Computed values

| formula | symmetry | functional | result |
|---|---|---|---|
| Cu2InGaTeS3 | P1 | r²SCAN | unit cell volume 175.3 Å³; number of formula units Z 1 |
| Sr5Ca3 | P4/mmm | r²SCAN | conventional cell volume 411.3 Å³; number of formula units Z 1; volume per atom 51.41 Å³ |
| simple cubic elemental tin | - | PET-MAD-S 1.6 (machine-learned potential) | unit cell volume 28.62 Å³; number of atoms in the cell 1 |
| Sr3SnSe | Pm-3m | vdW-DF2 | cell volume 208.1 Å³; number of atoms in the cell 5 |
| LaAuSb | P63mc | MACE-MPA-0 (machine-learned potential) | conventional cell volume 166.4 Å³; number of formula units Z 2; volume per atom 27.73 Å³ |
| BST 50/50 (BaSrTi2O6) | Fm-3m | RPBE | unit cell volume 518.0 Å³; number of atoms in the cell 40 |
| LaCoSi3 | I4mm | r²SCAN | conventional cell volume (10 atoms) 167.4 Å³ |
| La2Rh2GeSi | P4mm | r²SCAN | volume of the unit cell 130.3 Å³; number of formula units Z 1 |